Simulation summary

ordered Mg$_{0.25}$Cd$_{0.75}$Se (P$\bar{4}$3m, No. 215); strained cells' stresses (r2SCAN+rVV10); P-wave modulus M as provided to AMSET: 73 GPa